Computed values

With DFT (r2SCAN), we obtain for tetragonal Al8PtY2 (P4/mmm) an absorption of a small sphere in water (400 to 700 nm) of 11 μm²/μm³ and an absorption of a small sphere in water (700 to 1350 nm) of 5.3 μm²/μm³.
With r2SCAN+U, we obtain for monoclinic F8Ni3Tl2 (C2/m) an other spins edge below the valence band top of 0.09 eV and an other spins edge above the conduction band bottom of 0.27 eV.
Calculations on trigonal BiMgO6Pu (P-31c) with r2SCAN shifted to the HSE06 gap yield a theoretical onset above band gap of 0.23 eV, an onset of direct absorption at 10 per μm of 2.43 eV, a direct absorption at 589 nm of 0.00 per μm and an efficiency of an ideal solar cell 0.5 μm thick by direct absorption of 14.0 %.
In the lab, ILiO3 (P63) shows a refractive index of 1.86 (single crystal, at 1064 nm, in the basal plane, 293 K). In the lab, ILiO3 (hexagonal, P63) shows a refractive index of 1.74 (single crystal, at 589 nm, along c, 298 K). With DFT (r2SCAN), we obtain for gamma-ILiO3 a refractive indices for light polarised (along a) of 1.811, a refractive indices for light polarised (along b) of 1.830 and a refractive indices for light polarised (along c) of 1.698.
With r2SCAN+rVV10 with HSE06 band edges, we obtain for a Se vacancy defect (Vac_Se) in tetragonal AgIn5Se8 (P-42m) (site 4n at 0.28 0.28 0.88) a zero phonon line (electron capture at charge +1) of 1.03 eV, a relaxation energy (electron capture at charge +1) of 0.14 eV, an emission peak if radiative (electron capture at charge +1) of 0.89 eV and an emission width at 300 K (electron capture at charge +1) of 0.20 eV.
Calculations on tetragonal Fe4Mn5Sb2Se5 (I4/mmm) with DFT (r2SCAN) yield a shear modulus of 34 GPa and a Young's modulus of 89 GPa.
With r2SCAN+rVV10, we obtain for YAlS3 (Ama2) an energy of formation of -1.79 eV per atom.
Calculations on ZrTi2Ga4 (I4/mmm) (temperature: 300) with self-consistent phonons (a learned potential corrected by r2SCAN, on DFT's structure as the potential relaxed it when warm) yield a lowest static frequency in the superlattice at 300 K by SCPH in a potential corrected to r2SCAN of 66 cm⁻¹, a static frequency of the softest mode that doubles the cell at 300 K by SCPH in a potential corrected to r2SCAN of 71 cm⁻¹, a static frequency of the lowest optical mode at Γ at 300 K by SCPH in a potential corrected to r2SCAN of 87 cm⁻¹, an anharmonicity σ, with zero-point motion, at 300 K by SCPH in a potential corrected to r2SCAN of 0.17, a volume at 300 K by SCPH in a potential corrected to r2SCAN of 16.71 Å³ per atom and a vibrational free energy at 300 K by SCPH in a potential corrected to r2SCAN of -15.4 meV per atom.